When FeNbTe$_{2}$ [No. 14] is calculated with r²SCAN+rVV10, the interlayer slip barrier per unit area is 4.27 meV/Å^2 and the interlayer slip barrier (harder-to-shear interface if there are two) is 4.27 meV/Å^2. When AlSe (aluminum monoselenide) [No. 194] is calculated with r²SCAN+rVV10, the interlayer slip barrier per unit area is 1.11 meV/Å^2 and the interlayer slip barrier (harder-to-shear interface if there are two) is 1.11 meV/Å^2. We ran r²SCAN+rVV10 on Rh2VTe2 [Pnma] and found that its interlayer slip barrier per unit area is 2.54 meV/Å^2 and its interlayer slip barrier (harder-to-shear interface if there are two) is 2.54 meV/Å^2. We ran r²SCAN+rVV10 on Cs$_{2}$Th$_{2}$As$_{3}$ [No. 166] and found that its interlayer slip barrier per unit area is 0.03 meV/Å^2 and its interlayer slip barrier (harder-to-shear interface if there are two) is 0.03 meV/Å^2.